{"compound": "V₂NbC", "space_group": "P6₃/mmc", "method": "r2SCAN", "volume of the conventional unit cell (Z = 2) [Å³]": 102.2, "volume per atom [Å³]": 12.77}
{"compound": "AlGaTc", "space_group": "P3₂12", "method": "r2SCAN+rVV10", "volume of the unit cell (9 atoms) [Å³]": 127.4}
{"compound": "Nb₃As₂Te₂", "space_group": "P3̄m1", "method": "optB86b-vdW", "unit cell volume (Z = 1) [Å³]": 149.3, "volume per atom [Å³]": 21.33}
{"compound": "TaHgTlS₄", "space_group": "I4̄", "method": "PBE", "conventional cell volume [Å³]": 418.2, "number of atoms in the cell": 14}
{"compound": "Co₂HfSi₂", "space_group": "I4/mmm", "method": "r2SCAN", "volume of the unit cell (Z = 2) [Å³]": 130.7, "volume per atom [Å³]": 13.07}
{"compound": "PaCu₂CsSe₄", "space_group": "Amm2", "method": "r2SCAN", "unit-cell volume [Å³]": 958.1, "number of atoms in the cell": 32}
{"compound": "Zr3TaO", "space_group": "Pm-3m", "method": "r2SCAN", "cell volume V (Z = 1) [Å³]": 89.95}
{"compound": "Zr3S2Se4", "space_group": "R3", "method": "r2SCAN+D3(BJ)", "volume of the unit cell (hexagonal axes) [Å³]": 665.6, "number of atoms in the cell": 27}